Calculated properties

Q: What does r2SCAN give for the (112̄3) face of Pt₃B₂ (R3̄c)?
A: The surface formation energy is 1.42 J m-2.

Task: estimate the r²SCAN+U result for the (21̄1̄6) face of CrMoF₆ (R3̄).
Answer: surface formation energy 1.26 J m-2

Task: estimate the LDA result for the (100) face of CoGa₂Al₆ (Immm) (8.2 Å film) (remark: doubtful: it includes the strain energy of another functional's geometry).
Answer: surface formation energy 1.34 J m-2

Task: estimate the r2SCAN result for the (102) surface of YHf2Re6 (I41/amd).
Answer: surface formation energy 2.88 J m-2

Q: What does r2SCAN give for the (110) face of Tm₂Ni₂Sn (P4/mbm) (top layer a half layer of Sn, then Tm)?
A: The surface formation energy is 1.49 J m-2.

Task: estimate the r²SCAN+D3(BJ)-ATM+SOC result for the (100) face of In₄PAs₃ (Pmn2₁) (4.3 Å film) (remark: doubtful: it includes the strain energy of another functional's geometry).
Answer: surface formation energy 0.60 J m-2

Q: What does r2SCAN give for the (211) face of Hf₂N (Pnnm)?
A: The surface formation energy is 2.44 J m-2.

Task: estimate the r2SCAN result for the (211) surface of ZrTaOs (Imma).
Answer: surface formation energy 2.62 J m-2

Q: What does r2SCAN give for the (101) face of AgGeSbSe₃ (P2₁/c) (remark: perhaps lowered by a distortion)?
A: The surface formation energy is 0.17 J m-2.

Q: What does r2SCAN give for the (110) surface of Mg3ZnS4 (Pmn21)?
A: The surface formation energy is 0.59 J m-2.

Q: What does r2SCAN give for the (310) surface of MgSi23 (Pm-3n) (remark: perhaps lowered by a distortion)?
A: The surface formation energy is 1.13 J m-2.

Task: estimate the r2SCAN result for the (101̄2) face of HfMn₃ (P3m1).
Answer: surface formation energy 2.07 J m-2